First-principles data

Within HSE06, Sn2Cu (I4/mcm) is found to have a unit cell volume of 252.5 Å³ and a number of atoms in the cell of 12.
Pd$_3$Ag (Pm$\bar{3}$m, #221) was studied in PBE, where its unit cell volume equals 63.38 Å³, its number of atoms in the cell equals 4 and its volume per atom equals 15.84 Å³.
Within PBEsol, TaMoAu (Cmmm) is found to have a unit cell volume (Z = 4) of 197.2 Å³.
CsKPd2F6 (Fm-3m) was studied in HSE06, where its unit cell volume equals 657.2 Å³ and its number of atoms in the cell equals 40.